When the strontium platinum nitride Sr2PtN2 (I4/mmm, tetragonal) is calculated with r²SCAN, the heat of formation is -0.76 eV per atom.
We ran r²SCAN+rVV10 on Os3P3Te2Se (P21/c) and found that its heat of formation is -0.45 eV per atom.
When HfTaCoSi2 (I-4m2) is calculated with LDA (remark: doubtful), the heat of formation is -0.16 eV per atom.
When intermetallic Zr5Zn (Cmmm, orthorhombic) is calculated with r²SCAN, the heat of formation is -0.04 eV per atom.
When Zr2Zn2Ag2InAl (P-4m2, tetragonal) is calculated with MACE-MPA-0 (machine-learned potential), the heat of formation is -0.12 eV per atom.
We ran AM05 on intermetallic Mo3Ni (Cmmm, orthorhombic) and found that its heat of formation is 0.04 eV per atom.
When La6Sb2TeS3 (C2/m, monoclinic) is calculated with r²SCAN+rVV10, the heat of formation is -2.02 eV per atom.
When intermetallic TaPtCu (Imm2, orthorhombic) is calculated with r²SCAN, the heat of formation is -0.44 eV per atom.
When Mg4Ag2Au4InHg (P2/m, monoclinic) is calculated with r²SCAN, the heat of formation is -0.38 eV per atom.
We ran r²SCAN on CdCoIO6 (P312, trigonal) and found that its heat of formation is -0.89 eV per atom.
We ran r²SCAN+rVV10 on Cs5CuO2Se (P4/mmm, tetragonal) and found that its heat of formation is -1.23 eV per atom.
We ran r²SCAN on Ti2Nb4C3Sb3 (C2/c, monoclinic) and found that its heat of formation is -0.60 eV per atom.
We ran r²SCAN+rVV10 on C11H8BrN3O3 (P21) and found that its heat of formation is -0.07 eV per atom.
We ran GGA-PBEsol on AgHg2GaSeS3 (Cm, monoclinic) and found that its heat of formation is -0.35 eV per atom.
When intermetallic La3Ni4Cu2 (C2/m, monoclinic) is calculated with r²SCAN, the heat of formation is -0.24 eV per atom.
We ran rVV10 on K3SmAs2S8 (C2/c, monoclinic) and found that its heat of formation is -0.95 eV per atom.
When the barium tungsten oxide BaW4O12 (Im-3m, cubic) is calculated with r²SCAN, the heat of formation is -2.45 eV per atom.
We ran revTPSS on tetragonal CsAuCl3 perovskite and found that its heat of formation is -1.04 eV per atom.
We ran r²SCAN+rVV10 on double perovskite Sr2AlSbO6 and found that its heat of formation is -2.87 eV per atom.
We ran r²SCAN+rVV10 on the iron vanadium selenide FeVSe4 (Cm, monoclinic) and found that its heat of formation is -0.55 eV per atom.
When intermetallic LaLuBi2 (P4/mmm, tetragonal) is calculated with GGA-PBEsol, the heat of formation is -0.86 eV per atom.
We ran r²SCAN on InRuO3 (Pnma) and found that its heat of formation is -1.30 eV per atom.
When intermetallic YMg9Pd3 (C2/m, monoclinic) is calculated with r²SCAN, the heat of formation is -0.38 eV per atom.
We ran r²SCAN on Y4ZrPd15 (P4/mmm) and found that its heat of formation is -0.88 eV per atom.
We ran r²SCAN on Cr4ZnC2As (P-6m2, hexagonal) and found that its heat of formation is -0.02 eV per atom.
We ran r²SCAN+rVV10 on the cesium actinium selenide CsAcSe2 (R-3m, rhombohedral) and found that its heat of formation is -2.10 eV per atom.
We ran r²SCAN on MoP4 (C2/c) and found that its heat of formation is -0.40 eV per atom.
We ran r²SCAN+rVV10 on C16H22STi (P-1) and found that its heat of formation is -0.10 eV per atom.
When intermetallic Y4ScAg (P4/mmm, tetragonal) is calculated with r²SCAN, the heat of formation is -0.06 eV per atom.
We ran PET-OMat-S (machine-learned potential) on In3PAsSb (Cm) and found that its heat of formation is -0.17 eV per atom.
We ran r²SCAN on intermetallic Y3Ru (Pnma, orthorhombic) and found that its heat of formation is -0.29 eV per atom.
We ran AM05 on Sc4Pd5In (P4/mmm) (remark: doubtful: it includes the strain energy of another functional's geometry) and found that its heat of formation is -0.82 eV per atom.